{"formula": "(C2H10N2)Br2", "sg": "C2/m, no. 12", "xc": "r²SCAN+rVV10", "hole effective mass mh* at 5° from [100] [mₑ]": 4.4, "hole effective mass along b [mₑ]": 5.8, "valence-band hole effective mass at an angle of 5° to the reciprocal axis c* [mₑ]": 7.3}
{"formula": "MoCoB", "sg": "Pnma", "case": "(001) surface, ending in Co over B", "xc": "r2SCAN meta-GGA", "surface energy [J/m2]": 3.69}
{"formula": "Ca4PbBiF", "sg": "Cmcm", "xc": "r²SCAN+rVV10", "EFG tensor eigenvalue Vzz for Pb [×10²¹ V/m²]": -7.77, "quadrupole asymmetry parameter for lead": 0.78, "EFG tensor eigenvalue Vzz for Bi [×10²¹ V/m²]": 4.26, "quadrupole asymmetry parameter for bismuth": 0.55, "size of the Bi NMR quadrupolar coupling CQ [MHz]": 43.4, "Bi NQR frequency ν_NQR (highest line) [MHz]": 7.06}
{"formula": "GdY2Mg3ZnTl2", "sg": "Amm2", "xc": "r2SCAN meta-GGA", "DOS at EF [per eV per atom]": 0.38}
{"formula": "antifluorite CMg2", "case": "(111) surface plane, d_slab = 9.4 Å", "xc": "DFT (PBEsol)", "surface ionisation energy [eV]": 3.00}
{"formula": "BeCrNd3S7", "sg": "P6_3, no. 173", "xc": "r²SCAN and HSE06", "remark": "signs depend on the cell's orientation", "piezoelectric coefficient e14 [C/m2]": -0.12, "piezoelectric coefficient e15 [C/m2]": 0.23, "piezoelectric coefficient e31 [C/m2]": 0.10, "piezoelectric coefficient e33 [C/m2]": -0.86}
{"formula": "stannite-type Cu2HgSiTe4", "case": "Hg(Cu) center", "xc": "HSE06 hybrid DFT", "trap level Et − Ev (+/0) [eV]": 0.84, "trap depth Ec − Et (+/0) [eV]": 0.00}
{"formula": "AuLaMgTe3", "sg": "P2_1/m, no. 11", "xc": "r²SCAN shifted to the HSE06 gap+SOC", "static refractive index n(0)": 3.58, "ε_inf": 12.8, "RI at 589 nm": 4.05, "Δn(λ → ∞)": 0.731, "Δn(589 nm)": 0.336, "E_onset (direct absorption, α = 1/μm) [eV]": 0.47}
{"formula": "GaInMg2", "sg": "P4/mmm, no. 123", "xc": "r2SCAN meta-GGA", "mean Bader charge on magnesium atoms [e]": 1.47, "mean Bader charge on indium atoms [e]": -1.53, "mean Bader charge on gallium atoms [e]": -1.42}
{"formula": "Ba(N3)2", "sg": "P21/m", "case": "C on N's site, site 2e at 0.35 0.25 0.89", "xc": "r²SCAN with HSE06 band edges", "number of unpaired electrons per defect of charge 0": 1, "number of unpaired electrons per defect of charge -1": 0.00}
{"formula": "calcium chloride (010) [Pnnm] deposited on lanthanum copper oxysulfide (101) [P4/nmm], fit 2", "xc": "r²SCAN+rVV10 with HSE06 band edges", "valence-band edge of the film above that of the substrate [eV]": -3.25, "conduction-band edge of the film above that of the substrate [eV]": 0.938}
{"formula": "La6CoGa2", "sg": "P-62m", "xc": "r2SCAN meta-GGA", "5d orbital population per La atom (occupied states)": 2.3, "EF-referenced center of mass of the occupied La 5d partial DOS [eV]": -1.28, "4f orbital population per La atom (occupied states)": 0.1, "EF-referenced center of mass of the occupied La 4f partial DOS [eV]": -0.95, "3d orbital population per Co atom (occupied states)": 7.9, "EF-referenced center of mass of the occupied Co 3d partial DOS [eV]": -1.49}